Calculated properties

| Compound | Symmetry | Case | Theory | Remark | Result |
|---|---|---|---|---|---|
| AgCuCdSiSe4 | I-4 | - | DFT-r2SCAN | - | isochoric specific heat at 298 K 0.298 J/(g K) |
| Yb2Sn | P63/mmc | neutral Sn-on-Yb antisite (11-fold site), 36-atom cell, Sn-rich | SCAN | doubtful: it includes the strain energy of another functional's geometry | formation energy -0.10 eV |
| Sr3Ca12Al | #123 | - | DFT-r2SCAN | - | resistivity times mean free path along worst axis 37.4 ×10⁻¹⁶ Ω m² |
| Ti2TaPt3 | #74 | - | DFT-r2SCAN | - | net spin moment (with spin-orbit coupling) 1.17 μB per formula unit |
| Sc6SbAs2S3 | #12 | - | DFT-r2SCAN | - | formation energy -1.75 eV/atom |
| Pt2ZrGa | #63 | dilute limit of Ba doping | DFT-r2SCAN | it replaces Zr | heat of solution at saturation 2.70 eV; change of volume 14.2 Å³ per solute atom |
| Ibam Ba2ZnAs2 (110)/Cmcm Sr3Sn2O7 (100) heterointerface | - | - | r2SCAN+rVV10 with HSE06 band edges | - | valence offset (film less substrate) 3.44 eV; conduction offset (film less substrate) 0.42 eV |
| Ba2Pd4GaAs3 | P-4m2 | - | DFT-r2SCAN | - | colour CIELAB (L*) 77; colour CIELAB (a*) -3; colour CIELAB (b*) 32; colour CIELAB (C*) 32 |
| Ca8NiAg2 | C2/m | - | DFT-r2SCAN | - | resistivity times mean free path along worst axis 28.1 ×10⁻¹⁶ Ω m² |
| TaPt | #221 | - | DFT (LDA) | - | density of states within about 0.2 eV of the Fermi level 1.322 states/eV per atom; mean Fermi velocity 4.709 10⁵ m/s |
| Na3SmBr6 | #148 | zirconium-on-samarium substitution | DFT-HSE06 | 4f levels left out | transition level above valence band (+1/0) 3.28 eV; transition level below conduction band (+1/0) 2.31 eV; transition level above valence band (0/-1) 4.86 eV; transition level below conduction band (0/-1) 0.73 eV |
| ordered CuAlSe0.5S1.5 | #5 | - | DFT-r2SCAN | - | mean longitudinal polar phonon 50 meV |